First-principles data

Mg₂Pd₃Sn₂ (space group R3m) | PET-OMat-S (machine-learned potential) | unit cell volume (hexagonal axes, 21 atoms): 398.9 Å³ | volume per atom: 18.99 Å³
RbAlSbH (space group P3m1) | WC | unit cell volume (Z = 1): 104.8 Å³ | volume per atom: 26.21 Å³
Na2Li2Cr3F12 (space group P42/n) | r²SCAN+U | unit cell volume (38 atoms): 427.1 Å³
TiNiCu₂ (space group P4/nmm) | EAM (force field) (remark: doubtful: it relaxed to a cell whose proportions differ from the given one's by over 8%) | unit cell volume (8 atoms): 106.5 Å³ | volume per atom: 13.32 Å³
Ga₃P₂Sb (space group P3m1) | DFT-PBEsol | unit cell volume: 136.6 Å³ | number of formula units Z: 1
Zn₄S₃O (space group P6₃mc) | DFT-PBEsol | unit cell volume (16 atoms): 273.5 Å³
GaAl3BAs5 (space group Imm2) | PET-OMat-S (machine-learned potential) | unit cell volume (Z = 2): 430.8 Å³
KSc₂InS₄ (space group P-6m2) | DFT (r2SCAN) | unit cell volume: 182.2 Å³ | number of atoms in the cell: 8
IrAsTe (space group Pmn21) | hybrid DFT (HSE06) | unit cell volume (Z = 2): 121.9 Å³
Na₂Li (space group I4/mcm) | DFT-PBEsol | unit cell volume: 380.8 Å³ | number of formula units Z: 4 | volume per atom: 31.74 Å³
Cs₂Zn₃SiP₄ (space group C222) | LAK | unit cell volume: 494.6 Å³ | number of atoms in the cell: 20 | volume per atom: 24.73 Å³
L1₂-ordered Pt₃Ag | DFT-PBEsol | unit cell volume (Z = 1): 61.07 Å³
ScSbSTe₂ (space group Imm2) | DFT (r2SCAN) | unit cell volume (Z = 4): 618.1 Å³ | volume per atom: 30.90 Å³
RuFeCS (space group Pmn2₁) | DFT-PBEsol | unit cell volume: 85.85 Å³ | number of atoms in the cell: 8
YAlSn (space group Cmcm) | DFT (r2SCAN) | unit cell volume: 283.4 Å³ | number of formula units Z: 4
KTiF₄ (space group P4/mmm) | HSE06+D3 | unit cell volume (6 atoms): 99.06 Å³ | volume per atom: 16.51 Å³